{"compound": "Ga3Ge", "space_group": "Fm-3m, #225", "method": "r2SCAN", "average Bader charge of Ga [e]": 0.08, "average Bader charge of Ge [e]": -0.24}
{"compound": "Ru3Ba2B5", "space_group": "C2, #5", "method": "r2SCAN", "partial DOS of Ba 5d states at E_F per eV and Ba atom": 0.29, "partial DOS of Ru 4d states at E_F per eV and Ru atom": 0.50, "partial DOS of B 2p states at E_F per eV and B atom": 0.17}
{"compound": "Al8AsN7", "space_group": "F-43m, #216", "method": "SCAN+rVV10", "E_mix (ref. AlAs and AlN, both F-43m) [meV/atom]": 271.3}
{"compound": "Rh3Zr2Y2", "space_group": "R-3m, #166", "system": "(0001) plane strained biaxially by -0.5%", "method": "r2SCAN", "cell volume per atom [Å3/atom]": 21.3}
{"compound": "orthorhombic ZrSi(001) deposited on hexagonal Cr2AlC(0001)", "method": "r²SCAN+rVV10", "W_sep [J m-2]": 4.27, "minimum interfacial distance [Å]": 2.42, "V_CPD [eV]": -1.10}
{"compound": "RaPb2(CO3)2F2", "space_group": "R-3m", "method": "r²SCAN+rVV10", "calculated VBM–CBM gap [eV]": 4.66}
{"compound": "GaInNiO4", "space_group": "Imma, #74", "method": "r²SCAN+U", "compression modulus [GPa]": 189}
{"compound": "Cu4Zr3Si6", "space_group": "I4/mmm, #139", "method": "r2SCAN", "remark": "metallic, and in good metals electrons carry most of the heat", "B/G ratio": 1.51, "longitudinal speed of sound [km s⁻¹]": 6.70, "speed of sound (transverse waves) [km s⁻¹]": 3.97, "mean sound velocity v_m [km s⁻¹]": 4.40, "T_Debye [K]": 532, "κ_min [W/m·K]": 1.3}
{"compound": "NiCo4Ru(0 1 0)", "space_group": "Amm2, #38", "system": "7.5 Å thick film", "method": "HSE06", "remark": "doubtful: it includes the strain energy of another functional's geometry", "surface energy σ [J m-2]": 1.64}
{"compound": "TlMnTiS3", "space_group": "Cmcm", "method": "r2SCAN", "normalized first moment of the occupied Ti 3d projected density of states about E_F [eV]": -2.86, "electron occupation of the 3p subshell per sulfur atom": 4.8, "normalized first moment of the occupied S 3p projected density of states about E_F [eV]": -3.80}
{"compound": "Sc3Te4(2 0 -1)", "space_group": "C2/m, #12", "system": "terminated by Te over Sc", "method": "r²SCAN+rVV10", "change in distance of the outermost Te atoms from the slab midplane on relaxation [Å]": 0.05}
{"compound": "NiPtS2", "space_group": "Pmmm", "system": "temperature: 300, mass of: S, mass: 79.0", "method": "Boltzmann equation in PET-MAD, on a structure that the potential relaxed and DFT didn't, with S's mass set to 79", "coherence fraction κ_C/κ_L at 300 K (MLIP, BTE, one element's mass changed) [%]": 0.15, "four-phonon scattering fraction for heat-carrying phonons at 300 K (BTE, MLIP, one element's mass changed) [%]": 6.2, "phonon mean free path at 50% cumulative lattice thermal conductivity at 300 K (BTE, machine-learning potential, one element's mass changed) [nm]": 91.7, "a-axis lattice thermal conductivity at 300 K (BTE, machine-learned potential, atomic mass of one element modified) [W/m·K]": 32.71, "lattice thermal conductivity along the b axis at 300 K from the Boltzmann transport equation using a machine-learning potential with the atomic mass of one element changed [W/m·K]": 38.06, "lattice thermal conductivity along the c axis at 300 K (BTE, machine-learning potential) with the atomic mass of one element changed [W/m·K]": 23.49}
{"compound": "Al4PdNiY2", "space_group": "Amm2, #38", "method": "r2SCAN", "partial DOS of Y 4d states at E_F per eV and Y atom": 0.64, "partial DOS of Ni 3d states at E_F per eV and Ni atom": 0.26, "partial DOS of Pd 4d states at E_F per eV and Pd atom": 0.10, "partial DOS of Al 3p states at E_F per eV and Al atom": 0.27}
{"compound": "Ag3PdCa4", "space_group": "Pmm2, #25", "method": "r2SCAN", "ΔH_f [eV per atom]": -0.40}
{"compound": "ordered Rb0.5K2.5As(11-20)", "space_group": "P3m1, #156", "system": "8.7 Å thick film", "method": "PBEsol", "remark": "doubtful", "work function [eV]": 2.29}
{"compound": "orthorhombic Pt3Ge2(100) contact to rhombohedral BaGeF6(10-10)", "method": "r²SCAN+rVV10 with HSE06 band edges", "remark": "this method failed a lab check: a barrier's change between two metals on one substrate", "electron barrier height [eV]": 2.55, "hole barrier height [eV]": 6.00}
{"compound": "InCuMg2", "space_group": "P63/mmc, #194", "method": "r2SCAN", "absorptive part of the interband relative permittivity at 0.5 eV": 17, "absorptive part of the interband relative permittivity at 0.75 eV": 14, "absorptive part of the interband relative permittivity at 1 eV": 20, "absorptive part of the interband relative permittivity at 1.25 eV": 39, "absorptive part of the interband relative permittivity at 1.5 eV": 42, "absorptive part of the interband relative permittivity at 2 eV": 43}
{"compound": "C7H4Cu2N6", "space_group": "P212121", "method": "r²SCAN+rVV10", "hole effective mass along [001] [m₀]": 13, "b-axis hole mass m_h,b [m₀]": 15}
{"compound": "brookite TiO2", "space_group": "Pbca", "system": "(010) surface, ending in O over Ti, from the bulk band edges", "experiment": "TiO2 (rutile, P42/mnm): surface electron affinity 4 eV (single crystal, derived from Au barrier height, assuming effective mass 9 m0, Au Schottky barrier)", "method": "r2SCAN", "surface electron affinity χ [eV]": 5.40}
{"compound": "Pd2CuAu2", "space_group": "C2/m", "method": "r2SCAN", "bare conduction-electron plasma energy E_p [eV]": 5.25, "minimum unscreened plasma energy over polarizations [eV]": 4.95, "plasmonic quality factor −ε_1/ε_2 at 633 nm": 0.49, "percentage of solar radiation absorbed by an opaque slab [%]": 34, "T_lum (film thickness 10 nm) [%]": 29, "width of the hyperbolic frequency range [eV]": 0.00}
{"compound": "Zn2Mn6CN", "space_group": "P4/mmm, #123", "method": "r2SCAN", "magnetic moment [μB/atom]": 0.58}
{"compound": "MgLaRbBr6", "space_group": "P-31c, #163", "method": "r²SCAN+rVV10", "hole effective mass in the ab plane [m₀]": 12, "hole effective mass along [001] [m₀]": 5.7}
{"compound": "Pd2TiO6", "space_group": "P-31m, #162", "method": "vdW-DF-cx", "lowest optical-branch frequency at the BZ center (negative for an imaginary mode) [cm-1]": 186.1}
{"compound": "FeLa3Br3", "space_group": "P21/m, #11", "method": "r²SCAN+rVV10", "compression modulus [GPa]": 28}
{"compound": "LaCN2Cl", "space_group": "P21/m, #11", "system": "T = 600 K", "method": "r2SCAN", "frequency below which phonons contribute 50% of κ_L [cm-1]": 62, "frequency below which phonons contribute 90% of κ_L [cm-1]": 167}
{"compound": "CoGeS(0 0 1)", "space_group": "P21/c, #14", "system": "terminated by Ge over S", "method": "r2SCAN", "work function [eV]": 4.96}
{"compound": "NpNi2Na2Te4", "space_group": "C2/m, #12", "method": "r²SCAN+rVV10", "calculated VBM–CBM gap [eV]": 0.00}
{"compound": "AlCuCoSc", "space_group": "F-43m, #216", "method": "r2SCAN", "electron occupation of the 3d subshell per scandium atom": 2.1, "normalized first moment of the occupied Sc 3d projected density of states about E_F [eV]": -2.26, "electron occupation of the 3d subshell per cobalt atom": 7.8, "normalized first moment of the occupied Co 3d projected density of states about E_F [eV]": -2.27, "electron occupation of the 3d subshell per copper atom": 9.7, "normalized first moment of the occupied Cu 3d projected density of states about E_F [eV]": -3.69}
{"compound": "Ba5P2OS", "space_group": "Cmc21, #36", "method": "r²SCAN+rVV10", "effective mass of holes in the a direction [m₀]": 0.22, "hole effective mass along [001] [m₀]": 0.93, "b-axis hole mass m_h,b [m₀]": 1.4}
{"compound": "PbCu4SiS4Se2", "space_group": "Cm, #8", "system": "-3.6% biaxial strain parallel to (001), zero out-of-plane strain", "method": "HSE06", "remark": "doubtful", "calculated VBM–CBM gap [eV]": 0.22}
{"compound": "ordered TiTa0.5Nb0.5N2", "space_group": "I4/mmm, #139", "method": "HISS+SOC", "density of electronic states g(E) within roughly 0.2 eV on either side of the Fermi level [states/eV per atom]": 0.338}
{"compound": "2H-CrCuO2", "system": "AFM ↑↑↓↓", "method": "HSE06+BSE", "binding energy of the lowest zero-momentum exciton [eV]": 1.102}